NbW14Mo [Cmmm] by r2SCAN -> ρλ along the worst axis 10.3 ×10⁻¹⁶ Ω m²
La2Rh4PtAs3 [P-4m2] by r2SCAN -> ρλ along the worst axis 32.2 ×10⁻¹⁶ Ω m²